Calculated properties

Formula	Space group	Theory	Volume per atom [A^3/atom]
Zn$_{2}$Na$_{2}$Se$_{3}$	C2/c	r2SCAN+rVV10	22.8
KMgZnBO3Br2	R3	LDA+U	21.1
Sr2MnZrO6	Fm-3m	r2SCAN+U	12.4
Ti$_{4}$Mg$_{2}$CN	P$\bar{3}$m1	HSE06	14.8